Calculated properties

Calculations on Fe2O(SO4)2 (11-1) (C2/m, monoclinic) (top layer O (out of OS), then O, S (out of OS) and O) with r²SCAN+U yield an offset of occupied surface levels above the VB edge of 0.41 eV, a lowest empty surface level below the bottom of the conduction band of 0.12 eV and a half the trace of the surface stress tensor (tensile positive) of 0.7 N/m.